When triclinic Cu3Mo2O8(OH)2 (space group P-1) is calculated with r2SCAN+U, the magnetization M is 0.18 μB per atom.

When orthorhombic Ni2HfO4 (space group Cmcm) is calculated with r2SCAN+U, the magnetization M is 0.00 μB per atom.

When orthorhombic Ce2PuN4 (space group Pbam) is calculated with r2SCAN, the magnetization M is 0.57 μB per atom.

We ran HSE06+D3 on tetragonal Li2ZnGeTe4 (space group I-4) and found that its magnetization M is 0.00 μB per atom.

When trigonal ZnMnTeO6 (space group P321) is calculated with r2SCAN+U, the magnetization M is 0.00 μB per atom.

When InPuCl5 (space group P1) is calculated with r2SCAN+U, the magnetization M is 0.00 μB per atom.

We ran r2SCAN on Yb2TeO6 (space group P321) and found that its magnetization M is 0.22 μB per atom.

We ran optB88-vdW+SOC on Ti2TaV3C4 (space group P-3m1) and found that its magnetization M is 0.18 μB per atom.

When monoclinic Pt2Br3F5 (space group P2/c) is calculated with r2SCAN+rVV10, the magnetization M is 0.00 μB per atom.

We ran r2SCAN on AmB4O7 (space group Pmn21) and found that its magnetization M is 0.58 μB per atom.

We ran PBEsol on AgCu2MnSe4 (space group P1) and found that its magnetization M is 0.26 μB per atom.

When monoclinic LiAgIrF6 (space group C2/c) is calculated with r2SCAN, the magnetization M is 0.11 μB per atom.

When monoclinic CuV4O11 (space group Cm) is calculated with r2SCAN, the magnetization M is 0.06 μB per atom.

We ran r2SCAN on Mn2RuSi (space group F-43m) and found that its magnetization M is 0.00 μB per atom.

We ran HSE06+D3 on CsAgCdTe2 (space group Pnma) and found that its magnetization M is 0.00 μB per atom.

We ran r2SCAN+rVV10 on orthorhombic MgBe2H6 (space group Ibam) and found that its magnetization M is 0.00 μB per atom.